Task: estimate the PBEsol, with HSE06's band energies result for Al4C2SeS (space group I-4, tetragonal).
Answer: momentum relaxation time τ_m for holes 35 fs, μ_p ∥ c (uniaxial crystal) 59 cm2/V·s, μ_p along the axis of maximum hole mobility, from full matrix elements 73 cm2/V·s, magnitude of the Seebeck coefficient at a hole concentration of 10¹⁸ cm⁻³ in that model 510 μV/K, hole density-of-states effective mass (HSE06 bands) 1.15 m₀ and basal-plane electron mobility (tetragonal, trigonal or hexagonal crystal) 580 cm2/V·s